DFT results

Within full matrix elements in PBEsol, on HSE06's bands, defect chalcopyrite zinc gallium telluride is found to have a μp (full-matrix-element calculation) of 140 cm² V⁻¹ s⁻¹.
Within full matrix elements in PBEsol, on HSE06's bands, CuAl₃Sb₂Te₂ [#115] is found to have a μp (full-matrix-element calculation) of 370 cm² V⁻¹ s⁻¹.
Within full matrix elements in PBEsol, on HSE06's bands, lonsdaleite silicon (carriers: holes) is found to have a μp (full-matrix-element calculation) of 1300 cm² V⁻¹ s⁻¹.